Calculated properties

At the HSE06+SOC level, K4P3 (No. 63) shows an intrinsic S_cc(300 K) of 35 μV K⁻¹, an intrinsic S_cc(600 K) of 74 μV K⁻¹ and an intrinsic S_cc(900 K) of 96 μV K⁻¹.

According to r2SCAN+SOC, Sr2Cu2ZrS5 (No. 12) (remark: The undoped crystal's own electrons and holes change the coefficient by 10 μV/K or more up to 10¹⁸ per cm³ at 300 K, up to 10¹⁹ at 600 K and up to 10²⁰ at 900 K, and the second set's often at heavier doping and lower temperature too. Those values, of which some even have their sign reversed, hang on the gap, and on giving electrons and holes the same relaxation time. r2SCAN usually makes a gap too narrow. HSE06 gives these bands a gap of 0.91 eV) has an intrinsic thermopower at 300 K of -129 μV K⁻¹, an intrinsic thermopower at 600 K of -84 μV K⁻¹ and an intrinsic thermopower at 900 K of -60 μV K⁻¹.

At the HSE06+SOC level, germanium triphosphide (No. 166) shows an intrinsic thermopower at 300 K of 2 μV K⁻¹, an intrinsic thermopower at 600 K of 5 μV K⁻¹ and an intrinsic thermopower at 900 K of 8 μV K⁻¹.

At the r2SCAN+SOC level, potassium pentasulfide (No. 19) shows an intrinsic thermopower at 900 K of -670 μV K⁻¹.

At the r2SCAN+SOC level, Hg3SeS2 (No. 9) (remark: The undoped crystal's own electrons and holes change the coefficient by 10 μV/K or more up to 10¹⁹ per cm³ at 300 K, up to 10²⁰ at 600 K and up to 10²⁰ at 900 K, and the second set's often at heavier doping and lower temperature too. Those values, of which some even have their sign reversed, hang on the overlap, and on giving electrons and holes the same relaxation time. r2SCAN can close a real gap) shows a Seebeck coefficient S of the undoped material in its most conductive direction at 300 K of -38 μV K⁻¹, a Seebeck coefficient S of the undoped material in its most conductive direction at 600 K of -34 μV K⁻¹, a Seebeck coefficient S of the undoped material in its most conductive direction at 900 K of -29 μV K⁻¹, an intrinsic Seebeck coefficient along the second most conductive axis at 300 K of -47 μV K⁻¹, an intrinsic Seebeck coefficient along the second most conductive axis at 600 K of -38 μV K⁻¹ and an intrinsic Seebeck coefficient along the second most conductive axis at 900 K of -32 μV K⁻¹.

At the r2SCAN+SOC level, PtBe5 (No. 216) (remark: The undoped crystal's own electrons and holes change the coefficient by 10 μV/K or more up to 10¹⁹ per cm³ at 300 K, up to 10²⁰ at 600 K and up to 10²⁰ at 900 K, and the second set's often at heavier doping and lower temperature too. Those values hang on the gap, and on giving electrons and holes the same relaxation time. HSE06 gives these bands a gap of 0.31 eV) shows an intrinsic thermopower at 300 K of 75 μV K⁻¹, an intrinsic thermopower at 600 K of 95 μV K⁻¹ and an intrinsic thermopower at 900 K of 79 μV K⁻¹.

At the r2SCAN+SOC level, monoclinic silver carbonate (remark: The undoped crystal's own electrons and holes change the coefficient by 10 μV/K or more up to 10¹⁸ per cm³ at 600 K and up to 10¹⁹ at 900 K, and the second set's often at heavier doping and lower temperature too. Those values hang on the gap, and on giving electrons and holes the same relaxation time. r2SCAN usually makes a gap too narrow. HSE06 gives these bands a gap of 1.87 eV) shows a Seebeck coefficient S of the undoped material in its most conductive direction at 600 K of -243 μV K⁻¹, a Seebeck coefficient S of the undoped material in its most conductive direction at 900 K of -166 μV K⁻¹, an intrinsic Seebeck coefficient along the second most conductive axis at 600 K of 139 μV K⁻¹ and an intrinsic Seebeck coefficient along the second most conductive axis at 900 K of 101 μV K⁻¹.

At the HSE06+SOC level, TeSe2 (R-3m) shows a Seebeck coefficient S_a of the undoped material at 300 K of -309 μV K⁻¹, a Seebeck coefficient S_a of the undoped material at 600 K of -151 μV K⁻¹, a Seebeck coefficient S_a of the undoped material at 900 K of -102 μV K⁻¹, an intrinsic S_cc(300 K) of 34 μV K⁻¹, an intrinsic S_cc(600 K) of 114 μV K⁻¹ and an intrinsic S_cc(900 K) of 156 μV K⁻¹.

At the r2SCAN+SOC level, SrSb2 (No. 11) (remark: The undoped crystal's own electrons and holes change the coefficient by 10 μV/K or more up to 10¹⁹ per cm³ at 300 K, up to 10²⁰ at 600 K and up to 10²⁰ at 900 K, and the second set's often at heavier doping and lower temperature too. Those values, of which some even have their sign reversed, hang on the gap, and on giving electrons and holes the same relaxation time. r2SCAN usually makes a gap too narrow. HSE06 gives these bands a gap of 0.07 eV) shows a Seebeck coefficient S of the undoped material in its most conductive direction at 300 K of 36 μV K⁻¹, a Seebeck coefficient S of the undoped material in its most conductive direction at 600 K of -20 μV K⁻¹, a Seebeck coefficient S of the undoped material in its most conductive direction at 900 K of -38 μV K⁻¹, an intrinsic Seebeck coefficient along the second most conductive axis at 300 K of -40 μV K⁻¹, an intrinsic Seebeck coefficient along the second most conductive axis at 600 K of -58 μV K⁻¹ and an intrinsic Seebeck coefficient along the second most conductive axis at 900 K of -77 μV K⁻¹.

According to r2SCAN+SOC, WMo2S6 (No. 156) (remark: The undoped crystal's own electrons and holes change the coefficient by 10 μV/K or more up to 10¹⁸ per cm³ at 900 K, and the second set's often at heavier doping and lower temperature too. Those values hang on the gap, and on giving electrons and holes the same relaxation time. r2SCAN usually makes a gap too narrow. HSE06 gives these bands a gap of 1.45 eV) has a Seebeck coefficient S_a of the undoped material at 600 K of -200 μV K⁻¹ and a Seebeck coefficient S_a of the undoped material at 900 K of -99 μV K⁻¹.

According to HSE06+SOC, Ba2Cu2ZrS5 (C2/m) has a Seebeck coefficient S of the undoped material in its most conductive direction at 600 K of -393 μV K⁻¹, a Seebeck coefficient S of the undoped material in its most conductive direction at 900 K of -331 μV K⁻¹, an intrinsic Seebeck coefficient along the second most conductive axis at 600 K of 248 μV K⁻¹, an intrinsic Seebeck coefficient along the second most conductive axis at 900 K of 329 μV K⁻¹, an intrinsic thermopower along the third most conductive direction at 600 K of 339 μV K⁻¹ and an intrinsic thermopower along the third most conductive direction at 900 K of 235 μV K⁻¹.

At the r2SCAN+SOC level, LiBa2Si3 (No. 70) (remark: The undoped crystal's own electrons and holes change the coefficient by 10 μV/K or more up to 10¹⁹ per cm³ at 300 K, up to 10²⁰ at 600 K and up to 10²¹ at 900 K, and the second set's often at heavier doping and lower temperature too. Those values, of which some even have their sign reversed, hang on the gap, and on giving electrons and holes the same relaxation time. r2SCAN usually makes a gap too narrow. HSE06 gives these bands a gap of 0.34 eV) shows a Seebeck coefficient S_a of the undoped material at 300 K of -368 μV K⁻¹, a Seebeck coefficient S_a of the undoped material at 600 K of -194 μV K⁻¹, a Seebeck coefficient S_a of the undoped material at 900 K of -149 μV K⁻¹, an undoped b-axis Seebeck coefficient at 300 K of -271 μV K⁻¹, an undoped b-axis Seebeck coefficient at 600 K of -131 μV K⁻¹ and an undoped b-axis Seebeck coefficient at 900 K of -81 μV K⁻¹.

According to HSE06+SOC, Ga2GeS (I-42d) has a Seebeck coefficient S_a of the undoped material at 900 K of -645 μV K⁻¹ and an intrinsic S_cc(900 K) of -648 μV K⁻¹.

According to r2SCAN+SOC, LaInOSe2 (No. 129) (remark: The undoped crystal's own electrons and holes change the coefficient by 10 μV/K or more up to 10¹⁸ per cm³ at 900 K, and the second set's often at heavier doping and lower temperature too. Those values hang on the gap, and on giving electrons and holes the same relaxation time. r2SCAN usually makes a gap too narrow. HSE06 gives these bands a gap of 1.59 eV) has a Seebeck coefficient S_a of the undoped material at 600 K of -67 μV K⁻¹, a Seebeck coefficient S_a of the undoped material at 900 K of -95 μV K⁻¹, an intrinsic S_cc(600 K) of -341 μV K⁻¹ and an intrinsic S_cc(900 K) of -333 μV K⁻¹.

At the r2SCAN+SOC level, Cu2B2Se3S (C2) shows a Seebeck coefficient S of the undoped material in its most conductive direction at 900 K of 48 μV K⁻¹, an intrinsic Seebeck coefficient along the second most conductive axis at 900 K of -380 μV K⁻¹ and an intrinsic thermopower along the third most conductive direction at 900 K of -681 μV K⁻¹.

According to r2SCAN+SOC, Hg2SnSe4 (No. 82) (remark: The undoped crystal's own electrons and holes change the coefficient by 10 μV/K or more up to 10¹⁸ per cm³ at 600 K and up to 10¹⁹ at 900 K, and the second set's often at heavier doping and lower temperature too. Those values, of which some even have their sign reversed, hang on the gap, and on giving electrons and holes the same relaxation time. r2SCAN usually makes a gap too narrow. HSE06 gives these bands a gap of 0.91 eV) has an intrinsic thermopower at 300 K of -628 μV K⁻¹, an intrinsic thermopower at 600 K of -329 μV K⁻¹ and an intrinsic thermopower at 900 K of -218 μV K⁻¹.

At the HSE06+SOC level, LaAg2BiO2Se2 (No. 99) shows a Seebeck coefficient S_a of the undoped material at 600 K of -452 μV K⁻¹, a Seebeck coefficient S_a of the undoped material at 900 K of -328 μV K⁻¹, an intrinsic S_cc(600 K) of -688 μV K⁻¹ and an intrinsic S_cc(900 K) of -448 μV K⁻¹.

According to r2SCAN+SOC, Sn3As2Te2S4 (R-3m) (remark: The undoped crystal's own electrons and holes change the coefficient by 10 μV/K or more up to 10¹⁸ per cm³ at 300 K, up to 10¹⁹ at 600 K and up to 10²⁰ at 900 K, and the second set's often at heavier doping and lower temperature too. Those values hang on the gap, and on giving electrons and holes the same relaxation time. r2SCAN usually makes a gap too narrow. HSE06 gives these bands a gap of 0.18 eV) has an intrinsic thermopower at 300 K of 134 μV K⁻¹, an intrinsic thermopower at 600 K of 98 μV K⁻¹ and an intrinsic thermopower at 900 K of 60 μV K⁻¹.

According to r2SCAN+SOC, TiFeCoGa (F-43m) (remark: The undoped crystal's own electrons and holes change the coefficient by 10 μV/K or more up to 10¹⁹ per cm³ at 300 K, up to 10²⁰ at 600 K and up to 10²⁰ at 900 K, and the second set's often at heavier doping and lower temperature too. Those values hang on the gap, and on giving electrons and holes the same relaxation time. HSE06 gives these bands a gap of 1.01 eV) has an intrinsic thermopower at 300 K of 39 μV K⁻¹, an intrinsic thermopower at 600 K of 29 μV K⁻¹ and an intrinsic thermopower at 900 K of 25 μV K⁻¹.

At the r2SCAN+SOC level, scandium(III) sulfide (No. 15) shows an intrinsic thermopower at 900 K of -322 μV K⁻¹.

At the r2SCAN+SOC level, Sb2Te2Se (No. 160) (remark: The undoped crystal's own electrons and holes change the coefficient by 10 μV/K or more up to 10¹⁸ per cm³ at 300 K, up to 10¹⁹ at 600 K and up to 10²⁰ at 900 K, and the second set's often at heavier doping and lower temperature too. Those values hang on the gap, and on giving electrons and holes the same relaxation time. r2SCAN usually makes a gap too narrow. HSE06 gives these bands a gap of 0.28 eV) shows an intrinsic S_cc(600 K) of 176 μV K⁻¹ and an intrinsic S_cc(900 K) of 129 μV K⁻¹.

According to r2SCAN+SOC, Na2HgPb (No. 216) (remark: The undoped crystal's own electrons and holes change the coefficient by 10 μV/K or more up to 10²⁰ per cm³ at 300 K, up to 10²¹ at 600 K and up to 10²¹ at 900 K, and the second set's often at heavier doping and lower temperature too. Those values, of which some even have their sign reversed, hang on the overlap, and on giving electrons and holes the same relaxation time. r2SCAN can close a real gap. HSE06 gives these bands no gap) has an intrinsic thermopower at 300 K of -16 μV K⁻¹, an intrinsic thermopower at 600 K of -32 μV K⁻¹ and an intrinsic thermopower at 900 K of -47 μV K⁻¹.

According to r2SCAN+SOC, TlHoSe2 (No. 166) has an intrinsic thermopower at 900 K of 377 μV K⁻¹.

According to r2SCAN+SOC, Sn4TeSe2S (No. 10) (remark: The undoped crystal's own electrons and holes change the coefficient by 10 μV/K or more up to 10¹⁹ per cm³ at 300 K, up to 10²⁰ at 600 K and up to 10²⁰ at 900 K, and the second set's often at heavier doping and lower temperature too. Those values, of which some even have their sign reversed, hang on the overlap, and on giving electrons and holes the same relaxation time. r2SCAN can close a real gap. HSE06 gives these bands no gap) has a Seebeck coefficient S of the undoped material in its most conductive direction at 300 K of -49 μV K⁻¹, a Seebeck coefficient S of the undoped material in its most conductive direction at 600 K of -24 μV K⁻¹, a Seebeck coefficient S of the undoped material in its most conductive direction at 900 K of 17 μV K⁻¹, an intrinsic Seebeck coefficient along the second most conductive axis at 300 K of -51 μV K⁻¹, an intrinsic Seebeck coefficient along the second most conductive axis at 600 K of -25 μV K⁻¹ and an intrinsic Seebeck coefficient along the second most conductive axis at 900 K of 18 μV K⁻¹.

At the r2SCAN+SOC level, Ag6SeSF2 (No. 1) (remark: The undoped crystal's own electrons and holes change the coefficient by 10 μV/K or more up to 10¹⁸ per cm³ at 600 K and up to 10¹⁹ at 900 K, and the second set's often at heavier doping and lower temperature too. Those values, of which some even have their sign reversed, hang on the gap, and on giving electrons and holes the same relaxation time. r2SCAN usually makes a gap too narrow. HSE06 gives these bands a gap of 1.28 eV) shows an intrinsic thermopower at 600 K of -227 μV K⁻¹ and an intrinsic thermopower at 900 K of -198 μV K⁻¹.

According to r2SCAN+SOC, Pt5GaP (No. 123) (remark: The undoped crystal's own electrons and holes change the coefficient by 10 μV/K or more up to 10²⁰ per cm³ at 300 K, up to 10²¹ at 600 K and up to 10²¹ at 900 K, and the second set's often at heavier doping and lower temperature too. Those values, of which some even have their sign reversed, hang on the overlap, and on giving electrons and holes the same relaxation time. r2SCAN can close a real gap. HSE06 gives these bands no gap) has a Seebeck coefficient S_a of the undoped material at 300 K of 5 μV K⁻¹, a Seebeck coefficient S_a of the undoped material at 600 K of 7 μV K⁻¹, a Seebeck coefficient S_a of the undoped material at 900 K of 6 μV K⁻¹, an intrinsic S_cc(300 K) of -5 μV K⁻¹, an intrinsic S_cc(600 K) of -10 μV K⁻¹ and an intrinsic S_cc(900 K) of -16 μV K⁻¹.

At the r2SCAN+SOC level, cinnabar-type mercury telluride (remark: The undoped crystal's own electrons and holes change the coefficient by 10 μV/K or more up to 10¹⁸ per cm³ at 600 K and up to 10¹⁹ at 900 K, and the second set's often at heavier doping and lower temperature too. Those values, of which some even have their sign reversed, hang on the gap, and on giving electrons and holes the same relaxation time. r2SCAN usually makes a gap too narrow. HSE06 gives these bands a gap of 0.89 eV) shows a Seebeck coefficient S_a of the undoped material at 600 K of -248 μV K⁻¹, a Seebeck coefficient S_a of the undoped material at 900 K of -165 μV K⁻¹, an intrinsic S_cc(600 K) of -596 μV K⁻¹ and an intrinsic S_cc(900 K) of -438 μV K⁻¹.

According to r2SCAN+SOC, Ba2Mg2As2O (No. 12) has an intrinsic thermopower at 900 K of -519 μV K⁻¹.

According to r2SCAN+SOC, BaAl2Si2 (No. 63) (remark: The undoped crystal's own electrons and holes change the coefficient by 10 μV/K or more up to 10²¹ per cm³ at 300 K, up to 10²¹ at 600 K and up to 10²¹ at 900 K, and the second set's often at heavier doping and lower temperature too. Those values, of which some even have their sign reversed, hang on the overlap, and on giving electrons and holes the same relaxation time. r2SCAN can close a real gap) has a Seebeck coefficient S_a of the undoped material at 300 K of -22 μV K⁻¹, a Seebeck coefficient S_a of the undoped material at 600 K of -32 μV K⁻¹, a Seebeck coefficient S_a of the undoped material at 900 K of -38 μV K⁻¹ and an undoped b-axis Seebeck coefficient at 900 K of 29 μV K⁻¹.

At the r2SCAN+SOC level, MgHg2S3 (No. 44) (remark: The undoped crystal's own electrons and holes change the coefficient by 10 μV/K or more up to 10¹⁸ per cm³ at 900 K, and the second set's often at heavier doping and lower temperature too. Those values hang on the gap, and on giving electrons and holes the same relaxation time. r2SCAN usually makes a gap too narrow. HSE06 gives these bands a gap of 1.53 eV) shows an intrinsic thermopower at 600 K of -552 μV K⁻¹ and an intrinsic thermopower at 900 K of -360 μV K⁻¹.

At the HSE06+SOC level, Ta2PdS6 (No. 12) shows a Seebeck coefficient S of the undoped material in its most conductive direction at 300 K of 76 μV K⁻¹, a Seebeck coefficient S of the undoped material in its most conductive direction at 600 K of 42 μV K⁻¹, a Seebeck coefficient S of the undoped material in its most conductive direction at 900 K of 29 μV K⁻¹, an intrinsic Seebeck coefficient along the second most conductive axis at 300 K of 171 μV K⁻¹, an intrinsic Seebeck coefficient along the second most conductive axis at 600 K of 117 μV K⁻¹ and an intrinsic Seebeck coefficient along the second most conductive axis at 900 K of 74 μV K⁻¹.

At the r2SCAN+SOC level, ScPtP (Pnma) (remark: The undoped crystal's own electrons and holes change the coefficient by 10 μV/K or more up to 10²⁰ per cm³ at 300 K, up to 10²¹ at 600 K and up to 10²¹ at 900 K, and the second set's often at heavier doping and lower temperature too. Those values, of which some even have their sign reversed, hang on the overlap, and on giving electrons and holes the same relaxation time. r2SCAN can close a real gap. HSE06 gives these bands no gap) shows an intrinsic S_cc(300 K) of 4 μV K⁻¹, an intrinsic S_cc(600 K) of 4 μV K⁻¹ and an intrinsic S_cc(900 K) of -2 μV K⁻¹.